Calculated properties

Crystal	Symmetry	Method	Remark	Result
CdPbSn2Te4	Cmmm, no. 65	PBEsol	-	theoretical density 7.310 g cm⁻³; nearest-neighbor distance averaged over all atoms 3.073 Å; unit-cell edge length a 8.805 Å; cell length b 12.48 Å; lattice parameter c 4.412 Å; mean Pb–neighbor distance (6 nearest neighbors) 3.209 Å
BiRu2O5	P21/m	r²SCAN+rVV10	-	calculated band gap 0.4 eV
amorphous Si81Ca19 oxynitride with 14% N	-	r²SCAN+rVV10	a learned potential made the glass; this method failed its lab check; its conductivities tend to be low	κAF(300 K) 0.866 W/(m·K); thermal diffusivity a (T = 300 K) 0.464 mm²/s
Fe5Pd	Cmmm	r2SCAN	-	reflectance dip wavelength 410 nm; dip reflectance 49 %
Sr2RhPd3Ga4	P-4m2	r2SCAN	-	worst-axis ρ0λ 25.9 ×10⁻¹⁶ Ω m²
LaMg2O6Ta	C2/m, no. 12	HSE06	-	calculated min. direct gap 4.685 eV
Mo5Ti	C2/m, no. 12	r2SCAN	-	elastic modulus c44 92.2 GPa; elastic modulus c55 95.9 GPa; elastic modulus c66 135 GPa; elastic modulus c15 -18.8 GPa; elastic modulus c25 -18.5 GPa; elastic modulus c35 27.9 GPa
ZnPS3 bilayer	-	r²SCAN+rVV10	this method failed a lab check: work of separation	interfacial work of separation 0.256 J/m²